Pt4Pd4ZnAg in C2/m
functional: DFT (PBEsol)
unit cell volume (Z = 2): 295.6 Å³
volume per atom: 14.78 Å³

Sc4SiPS2 in Fmmm
functional: DFT (PBEsol)
unit cell volume (32 atoms): 576.0 Å³

RuAg4O5 in P-1, triclinic
functional: DFT (r2SCAN)
unit cell volume (20 atoms): 292.0 Å³

AlIn3N2As2 in Cmm2, orthorhombic
functional: DFT (r2SCAN)
unit cell volume: 316.0 Å³
number of formula units Z: 2
volume per atom: 19.75 Å³

MnZn4Se4Te in I-4, tetragonal
functional: PET-OMat-S (machine-learned potential)
unit cell volume: 501.8 Å³
number of formula units Z: 2

C8H18N2NiO6 in P21
functional: r2SCAN+rVV10
unit cell volume: 542.5 Å³
number of formula units Z: 2
volume per atom: 7.750 Å³

NbWO5 in I4mm
functional: DFT (PBEsol)
unit cell volume: 256.3 Å³
number of formula units Z: 2

AgRb3Se2 in R-3c, rhombohedral
functional: r2SCAN+rVV10
unit cell volume (hexagonal axes, 36 atoms): 1389 Å³
volume per atom: 38.59 Å³

ZrCu2Te3 in P2_1/m, monoclinic
functional: rev-vdW-DF2
unit cell volume: 307.2 Å³
number of atoms in the cell: 12

cadmium carbodiimide in R-3m, rhombohedral
functional: N12
unit cell volume (hexagonal axes): 157.5 Å³
number of formula units Z: 3
volume per atom: 13.13 Å³

Al2AgAu2Sr in P-3m1, trigonal
functional: DFT (PBEsol)
unit cell volume: 124.0 Å³
number of atoms in the cell: 6

IrCaSr2S6 in P2_1/c, monoclinic
functional: DFT (PBEsol)
unit cell volume: 435.6 Å³
number of formula units Z: 2
volume per atom: 21.78 Å³

ordered BeSe0.5S0.5 in P-4m2, tetragonal
functional: DFT (PBE)
unit cell volume: 63.60 Å³
number of atoms in the cell: 4

barium carbodiimide in R-3m, rhombohedral
functional: DFT (r2SCAN)
unit cell volume (hexagonal axes, Z = 3): 245.6 Å³

chlorargyrite (silver(I) chloride)
functional: r2SCAN+D4
unit cell volume (8 atoms): 167.8 Å³

rock salt scandium monoantimonide
functional: DFT (r2SCAN)
unit cell volume (Z = 4): 203.6 Å³